DFT results

| compound | space group | case | theory | result |
|---|---|---|---|---|
| Mo1 S3 Ta1 Te1 | P2/m | 2D sheet, 3-layer | rVV10 | cleavage energy 0.5 J/m2 |
| (010)-oriented C24H22Na2O12P4 surface | P-1 | top layer O (out of CO), then H, from the bulk band edges | HSE06 | surface electron affinity 3.4 eV |
| Ba3 In2 P4 | C2/c | - | HSEsol | energy of formation -1.0 eV/atom |
| Ca1 Cu3 La2 | P4/mmm | - | r2SCAN | elastic constant (C11) 72.7 GPa; elastic constant (C12) 36.4 GPa; elastic constant (C13) 34.1 GPa; elastic constant (C33) 80.0 GPa; elastic constant (C44) 20.9 GPa; elastic constant (C66) 25.9 GPa |
| Lu1 P1 Se1 | Pnma | - | r2SCAN | net moment 0.0 μB/atom |
| CuAl2-type FeSn2 | - | sheared by +1.5% between the [100] and [001] axes | MVS | calculated band gap 0.0 eV |
| InRhCl6 | C2 | - | r²SCAN+rVV10 shifted to the HSE06 gap | refractive index at 589 nm (nearly perpendicular to the ab plane) 2.01; refractive index at 589 nm (at 4° from a) 2.09; refractive index at 589 nm (along b) 2.09 |
| NiIrCu2 | P4mm | - | r2SCAN | field gradient Vzz (Ni) -0.23 ×10²¹ V/m²; field gradient's asymmetry (Ni) 0.00 |